DFT results

Calculations on MgMnIr2 (P4/mmm) with r2SCAN yield an energy above the convex hull of 46 meV per atom, an E_coh of 5.19 eV atom⁻¹, an electronic DOS g(EF) of 0.60 per eV per atom, a bare electronic specific heat coefficient γ of 5.64 mJ/(mol K²), a theoretical density of 13.54 g/cm3 and a formation energy per atom including spin-orbit coupling of -0.377 eV atom⁻¹.
With r2SCAN, we obtain for Au5Sn with 10/20 of the Au sublattice occupied by Fe and 2/4 of the Sn sublattice by Ga (remark: it fails the test of stability) a relative volume change upon formation from the pure elements of -1.61 %, a formation energy (E_form) of 0.0638 eV/atom and a signed distance to the convex hull of competing phases (negative if stable) of 0.1381 eV/atom.
Calculations on Na2Cr2As2H (I4/mmm) with r2SCAN yield an energy above the convex hull of 0.0 meV per atom, an E_coh of 2.96 eV atom⁻¹, an electronic DOS g(EF) of 0.11 per eV per atom, a bare electronic specific heat coefficient γ of 1.75 mJ/(mol K²) and a theoretical density of 4.30 g/cm3.
Calculations on IrIn6Bi2 (Amm2) with r2SCAN+rVV10 yield an energy above the convex hull of 54 meV per atom, an E_coh of 3.26 eV atom⁻¹, an electronic DOS g(EF) of 0.44 per eV per atom, a bare electronic specific heat coefficient γ of 9.36 mJ/(mol K²), a theoretical density of 9.46 g/cm3 and a formation energy per atom including spin-orbit coupling of -0.076 eV atom⁻¹.
With PBEsol+DMFT, we obtain for Rh2Al2Si (P-3m1) a Sommerfeld coefficient γ of 4.530 mJ/(mol K²).
With PBEsol+DMFT, we obtain for the (10-10) surface of Ta5Mo (P-3m1) (8.0 Å film) a Sommerfeld coefficient γ of 19.884 mJ/(mol K²).
Calculations on PrNiSi2 (Cmcm) with r2SCAN yield an energy above the convex hull of 0.0 meV per atom, an electronic DOS g(EF) of 0.41 per eV per atom, a bare electronic specific heat coefficient γ of 3.88 mJ/(mol K²) and a theoretical density of 6.08 g/cm3.
With r2SCAN, we obtain for Mn2Co6C (Fm-3m) an energy above the convex hull of 180 meV per atom, an E_coh of 4.64 eV atom⁻¹, an electronic DOS g(EF) of 1.16 per eV per atom, a bare electronic specific heat coefficient γ of 24.57 mJ/(mol K²) and a theoretical density of 8.24 g/cm3.